Formula	Space group	Functional	Magnetic moment per formula unit [μB]
InNiF6	R-3	r2SCAN	3.00
Hf4Re3Al	Pmmm	r2SCAN	0.00